Q: What does DFT (PBEsol) give for VBC in P-6m2?
A: The unit-cell volume is 22.52 Å³, the number of atoms in the cell is 3 and the volume per atom is 7.505 Å³.

Task: estimate the r2SCAN meta-GGA result for WCrB₂ in I4₁md, no. 109.
Answer: unit cell volume (16 atoms) 151.2 Å³

Q: What does r2SCAN meta-GGA give for Pb₂FeBiO₆ in C2/m, no. 12 (remark: not the ground state)?
A: The volume of the conventional unit cell (20 atoms) is 273.0 Å³.

Q: What does r2SCAN meta-GGA give for HfTiGe in P6̄2m, no. 189?
A: The cell volume (9 atoms) is 158.8 Å³.

Q: What does LDA+U give for Tm in Fm3̄m, no. 225?
A: The cell volume V (4 atoms) is 122.3 Å³.

Task: estimate the vdW-DF3-opt1 result for Y₂ZnAl in P4/mmm, no. 123.
Answer: cell volume V 89.06 Å³, number of formula units Z 1 and volume per atom 22.27 Å³

Task: estimate the r2SCAN meta-GGA result for MgPb₂SnTeS₃ in Pm, no. 6.
Answer: volume of the conventional unit cell 214.2 Å³ and number of atoms in the cell 8

Task: estimate the r2SCAN meta-GGA result for Cr₅Se₈ in P3̄m1, no. 164.
Answer: unit cell volume (Z = 1) 263.4 Å³